compound & symmetry & functional & cohesive energy by AFQMC [eV per atom] & share of the cohesive energy that comes from correlation [%] \\
\hline
lithium oxalate & P2$_1$/c, monoclinic & AFQMC on cohesion (with the RPA's size correction) & 5.39 & 34 \\
aluminum antimonate & Cmmm, orthorhombic & AFQMC on cohesion (with the RPA's size correction) & 5.23 & 42 \\
KZnAs & P$\bar{6}$m2, hexagonal & AFQMC on cohesion (with the RPA's size correction) & 2.29 & 52 \\